{"compound": "Zn12Fe", "space_group": "#204", "method": "BLYP", "remark": "another spin order may be lower", "total spin moment [μB per formula unit]": 1.90}
{"compound": "Nb2AcYO8", "space_group": "#82", "method": "r2SCAN", "total magnetic moment [μB/formula unit]": 0.00}
{"compound": "HfTi2N4", "space_group": "Fd-3m", "method": "r2SCAN", "magnetic moment per formula unit [μB]": 0.00}
{"compound": "Cs3AsSe3", "space_group": "P213", "method": "r2SCAN+rVV10", "magnetic moment [μB per formula unit]": 0.00}
{"compound": "W2TaCuTe6", "space_group": "#36", "method": "r2SCAN", "magnetic moment [μB/formula unit]": 0.00}
{"compound": "Be2PtMn2", "space_group": "#65", "method": "r2SCAN+rVV10", "total magnetic moment [μB/formula unit]": 0.00}
{"compound": "AlRhNpO6", "space_group": "P42nm", "method": "r2SCAN+U", "net moment per formula unit [μB]": 0.00}
{"compound": "FeCr3Ta2", "space_group": "#166", "method": "LDA", "total magnetic moment [μB per formula unit]": 1.58}
{"compound": "BaSr2P2O8", "space_group": "#166", "method": "r2SCAN", "total magnetic moment [μB per formula unit]": 0.00}
{"compound": "NiLuO2", "space_group": "#193", "method": "r2SCAN+U", "remark": "the magnetic order is undecided", "net magnetic moment [μB per formula unit]": 1.0}
{"compound": "CuCo", "space_group": "#5", "method": "rSCAN", "remark": "another spin order may be lower", "total spin moment [μB/formula unit]": 1.75}
{"compound": "Ga3BaSbO5", "space_group": "#6", "method": "r2SCAN", "total spin moment [μB/formula unit]": 0.00}
{"compound": "OsCoTh2Si2", "space_group": "#44", "method": "r2SCAN", "net moment per formula unit [μB]": 0.86}
{"compound": "MnMoCr2O8", "space_group": "#8", "method": "PBEsol", "remark": "another spin order may be lower", "net magnetic moment [μB per formula unit]": 7.32}
{"compound": "Ti2Pb3O7", "space_group": "#36", "method": "r2SCAN", "total spin moment [μB/formula unit]": 0.00}
{"compound": "Pt3Se2", "space_group": "#164", "method": "r2SCAN+rVV10", "net moment [μB/formula unit]": 0.00}
{"compound": "YMnSb2", "space_group": "P4/nmm", "method": "LDA", "net moment per formula unit [μB]": 0.00}
{"compound": "SnBiAsTe", "space_group": "F-43m", "method": "r2SCAN+rVV10", "total magnetization [μB per formula unit]": 0.00}
{"compound": "HfZrVS6", "space_group": "R3", "method": "r2SCAN+D3(BJ)", "remark": "another spin order may be lower", "total magnetic moment per formula unit [μB]": 1.00}
{"compound": "Mn2BaSi2", "space_group": "#139", "method": "r2SCAN", "total spin moment [μB/formula unit]": 0.00}
{"compound": "Mg12S23", "space_group": "#143", "method": "HSE06", "magnetic moment per formula unit [μB]": 0.00}
{"compound": "B2 RuGa", "space_group": "Pm-3m", "method": "r2SCAN+D3", "net magnetic moment per f.u. [μ_B]": 0.00}
{"compound": "Co2VSiGe", "space_group": "Cmcm", "method": "MS-PBEl", "remark": "another spin order may be lower", "magnetic moment per formula unit [μB]": 2.39}
{"compound": "Cd2Re2O7", "space_group": "Fd-3m", "method": "PBE", "remark": "other calculations of this phase find no net moment", "magnetic moment [μB per formula unit]": 1.33}